Formula; Symmetry; Functional; Result
NaHf₂N₃; Cmc2₁, #36; GGA-PBE; "unit-cell volume 387.6 Å³; number of atoms in the cell 24"
Sb2O2Se; I4/mmm; r²SCAN; "unit-cell volume 168.6 Å³; number of atoms in the cell 10"
Ag2GeSTe2; Cmc21; PET-OMat-S (machine-learned potential); "unit-cell volume 689.1 Å³; number of atoms in the cell 24; volume per atom 28.71 Å³"
Pb₂CdS₃; C2/m, #12; r2SCAN+rVV10; "unit-cell volume 1155 Å³; number of formula units Z 8; volume per atom 24.06 Å³"